Calculated properties

With r2SCAN, we obtain for hexagonal Rh₆ZnAs₄ (#187) an absorption cross section per unit volume of a small sphere in water from 400 to 700 nm of 12 μm²/μm³ and an absorption cross section per unit volume of a small sphere in water from 700 to 1350 nm of 5.2 μm²/μm³. With r2SCAN, we obtain for rhombohedral Nb₆Zn₇ (#166) an absorption cross section per unit volume of a small sphere in water from 400 to 700 nm of 13 μm²/μm³ and an absorption cross section per unit volume of a small sphere in water from 700 to 1350 nm of 4.1 μm²/μm³. With r2SCAN+rVV10, we obtain for TiI3Br (P21/m) an average Bader volume per Ti atom of 11.4 Å3, an average Bader volume per I atom of 50.9 Å3 and an average Bader volume per Br atom of 42.2 Å3. With r2SCAN with HSE06 band edges, we obtain for a sulfur monovacancy (V(S)) in monoclinic BaBiBS₄ (#12) (crystallographic site 4i, (x, y, z) = (0.34, 0, 0.95)) a ZPL energy for hole capture by the -2 charge state of 1.53 eV, a reorganisation energy λ for hole capture by a centre of charge -2 of 0.53 eV, a mean phonon energy Eph for capture of a hole by the -2 charge state of 21 meV, a lower bound on the Huang–Rhys factor S for hole capture in charge state -2 of 24.9, a classical activation barrier to radiationless hole capture at a centre of charge -2 of 0.48 eV and a peak emission energy Eem for hole capture at charge -2 (if radiative) of 1.01 eV. With r2SCAN+rVV10, we obtain for Li(110) [Im3̄m] on top of CaAg(001) [Cmcm] a work of separation (WoS) of 1.20 J/m^2, a shortest interatomic distance across the interface of 2.72 angstrom and a contact potential difference V_CPD of 0.142 eV. With r2SCAN, we obtain for rhombohedral HfTa(AsO₄)₃ (#161) an in-plane (ab) electron effective mass of 1.9 m0 and an electron effective mass along c of 2.0 m0. With r2SCAN, we obtain for Li2SiWO6 (R-3) (R-3 order with 0% unlike pairs) (remark: doubtful) a lattice parameter c of 28.59 angstrom. Calculations on orthorhombic LiPtRhO₄ (#74) with r2SCAN yield a magnetic moment of 0.00 Bohr magnetons per atom. Calculations on monoclinic Mg₂ZnS₃ (#9) with AMSET (on r2SCAN's bands) yield an electron drift mobility in the PV cell of 171.0 cm² V⁻¹ s⁻¹ and a μp in the cell of 12.4 cm² V⁻¹ s⁻¹. Calculations on electrons in K3V5O14 (P31m) with r2SCAN+SOC yield a thermoelectric power at 900 K and a carrier density of 1e+18 cm⁻³ of -781 uV/K, a thermoelectric power at 900 K and a carrier density of 1e+19 cm⁻³ of -582 uV/K, a thermoelectric power at 900 K and a carrier density of 1e+20 cm⁻³ of -384 uV/K and a thermoelectric power at 900 K and a carrier density of 1e+21 cm⁻³ of -182 uV/K. Calculations on rhombohedral GaAlO₃ (#148) with r2SCAN, from the elastic constants yield a polycrystalline longitudinal sound velocity of 8.83 km/s, a vt (polycrystal) of 4.89 km/s and a θD from the elastic constants Cij of 775 K. With r2SCAN+rVV10 with HSE06 band edges, we obtain for the Pt(111) [Fm3̄m]/Na₄OI₂(001) [I4/mmm] interface (remark: this method failed a lab check: a barrier's change between two metals on one substrate) a Schottky barrier Φn of 2.20 eV and a Schottky barrier Φp of 1.52 eV. Calculations on tetragonal CaIr₂In₂ (#139) (+3% strain along [001], no Poisson relaxation) with vdW-DF-C09 yield a density of states N(E) averaged over approximately EF ± 0.2 eV of 0.486 states/eV per atom, an energy relative to the unstrained structure of 11.03 meV per atom and a σ_uniaxial (tensile > 0) of 5.417 GPa. With r2SCAN+rVV10, we obtain for rhombohedral Na₃Tl₃SnCl₈ (#166) an average net Bader charge per Na atom of 0.88 e, an average net Bader charge per Tl atom of 0.73 e, an average net Bader charge per Sn atom of 1.31 e and an average net Bader charge per Cl atom of -0.77 e. With r2SCAN, we obtain for tetragonal BiGaO₄ (#109) a shear modulus of elasticity of 75.7 GPa and a Young's modulus E of 198 GPa. Calculations on monoclinic Pr₂Ti₂O₇ (#4) with r2SCAN yield a shear modulus of elasticity of 76.3 GPa, a Young's modulus E of 197 GPa, a Poisson coefficient of 0.29, a calculated density of 5.87 g/cm3, a bulk modulus of 149 GPa and an elastic anisotropy (universal index) of 0.62. With HSE06, we obtain for MnAl2O5 (Cc) a calculated minimum direct energy gap of 3.21 eV, a calculated density of 4.39 g/cm3 and a formation energy with respect to competing phases of 22 meV per atom. With r2SCAN+rVV10 with HSE06 band edges, we obtain for MgI₂(0001) [P3̄m1] on top of BiVO₄(010) [C2/c] a valence band discontinuity ΔEv (positive if higher in MgI₂) of 0.914 eV and a conduction band discontinuity ΔEc (positive if higher in MgI₂) of 1.91 eV. With r2SCAN, we obtain for rhombohedral Ni₂RuPtAl₄ (#166) a wavelength of the reflectance dip of 410 nm and a reflectivity at the bottom of the spectral dip of 38 %. With r2SCAN, we obtain for cubic Li₄Cu₈GeSi₃ (#221) a formation energy per atom of -0.20 eV atom⁻¹. With MACE-MPA-0 (machine-learned potential), we obtain for trigonal K₂LiCrH₆ (#164) (remark: without LO-TO splitting) a highest phonon wavenumber at q = 0 (without LO–TO splitting) of 1449 cm^-1. Calculations on orthorhombic MgIrGa₂ (#63) with r2SCAN (remark: metallic, and in good metals electrons carry most of the heat) yield a K/μ of 2.87, a longitudinal speed of sound of 4.16 km/s, a transverse elastic wave velocity vt of 2.03 km/s, a mean acoustic wave velocity of 2.28 km/s, a θD of 266 K and a minimum lattice thermal conductivity of 0.70 W m-1 K-1. With r2SCAN+U, we obtain for MnCO3 (Pnma) an elastic constant C44 of 67.8 GPa, an elastic constant C55 of 39.1 GPa and an elastic constant C66 of 36.1 GPa. With PBEsol, we obtain for orthorhombic NH₄At (#44) ((001) in-plane biaxial strain of +2%, no out-of-plane cell relaxation) a frequency of the lowest Γ-point optical mode (negative values denote imaginary frequencies) of -91.65 cm^-1, a direction-averaged optical dielectric constant of 3.208 and a polarization-averaged long-wavelength refractive index of 1.791.